GaP/AlP on AlP0.9375Sb0.0625(001) by HSE06 + SOC => conduction band offset ΔEc (positive if lower in GaP) -0.484 eV, valence band offset ΔEv (positive if lower in AlP) 0.635 eV, calculated Eg(GaP) 2.022 eV, calculated Eg(AlP) 2.173 eV [experiment: the interface of AlP with GaP (zincblende): valence band offset 0.55 eV (GaP's edge is the higher)]
C12H6N18ORb2 (C2/c) by r2SCAN+rVV10 => Vzz(Rb) -3.92 ×10²¹ V/m², asymmetry parameter of the electric field gradient at Rb 0.43, magnitude of the Rb quadrupole coupling constant 12.6 MHz, highest-frequency Rb NQR line 6.52 MHz, Vzz(O) -13.8 ×10²¹ V/m², asymmetry parameter of the electric field gradient at O 0.83
Sr2Ti2Sb2OF2 (I4/mmm, no. 139), +2.25% equibiaxial strain in (001), other strain components zero by r²SCAN (remark: without LO-TO splitting) => top zone-centre optical mode 383 cm^-1
melt-quenched amorphous Si0.63Ta0.3Y0.07Ox by a learned potential => density 3.887 g/cm^3, total atom concentration 65.046 atoms/nm³, mean coordination number (CN) of cations 4.535
Ba2UCdO6 (Fm-3m, no. 225) by r²SCAN => calculated energy band gap 2.0 eV
amorphous La0.9Y0.1O1.5 in contact with 4H-SiC by r²SCAN (remark: a learned potential made the glass) => density of the dielectric 5.86 g/cm^3, electronic contribution to the insulator's dielectric constant 4.10
RbCu2AuS2 (C2/m) by r2SCAN+rVV10 => magnitude of the Cu quadrupole coupling constant 41.9 MHz, highest-frequency Cu NQR line 21.1 MHz, Vzz(S) 6.23 ×10²¹ V/m², asymmetry parameter of the electric field gradient at S 0.32, magnitude of the S quadrupole coupling constant 10.4 MHz, highest-frequency S NQR line 5.31 MHz
NbAu3 (Pmmn, no. 59) by GGA-PBEsol => compression modulus 196 GPa
FrY3F10 (Fm-3m, no. 225) by r²SCAN => volume 14 A^3/atom
CsCl-type DyCd by r²SCAN => electronic density of states at the Fermi level N(EF) 0.93 per eV per atom
perovskite EuPdH3 by r²SCAN => magnetic moment per atom 1.4 μ_B/atom
crystalline W3ZrN4/amorphous Al2O3 interface, with 4.5 O/nm² at the interface by r²SCAN (remark: a learned potential made the glass) => metal work function after separation from the dielectric 5.552 eV
AgGaSnTe4 (I-4), electrons by HSE06 + SOC => (PF/τ)_max (300 K) 5.7 ×10¹⁰ W/(m K² s), (PF/τ)_max (600 K) 18 ×10¹⁰ W/(m K² s), (PF/τ)_max (900 K) 29 ×10¹⁰ W/(m K² s)
CsYZnSe3 (Cmcm, no. 63), at the r2SCAN+rVV10 geometry by QSGW with the vertex => calculated energy band gap 4.1 eV [experiment: optical gap 2.41 eV (orthorhombic, (010) face)]
Zn2GaAl (C2/m, no. 12), +2.4% (001) biaxial strain by HSE (remark: doubtful) => strain energy Es 8.140 meV per atom
Sc6GeTe5 (C2/m) by HISS => volume 25 A^3/atom